DFT results

r²SCAN with spin–orbit coupling run on La3AsSe6 (space group Cmc2_1) finished: SOC-induced valence-band spin splitting = 3 meV, spin splitting of the conduction band = 12 meV
r²SCAN+SOC run on TiTaGe (space group I4/mmm), (001) surface, 21.2 Å film finished: average DOS within approximately ±0.2 eV of the Fermi level = 0.602 states/eV per atom